[DFT-r2SCAN] Sc3Si5/Ge(111) Schottky junction: interfacial energy = 0.303 J/m^2
[DFT-r2SCAN] Ga/SiGe(110) Schottky junction: interfacial energy = 0.81 J/m^2
[DFT-r2SCAN] ZrCu5/Si(100) Schottky junction: interfacial energy = 0.42 J/m^2
[DFT-r2SCAN] Ti3AlC2 on c-BN(110): interfacial energy = 0.99 J/m^2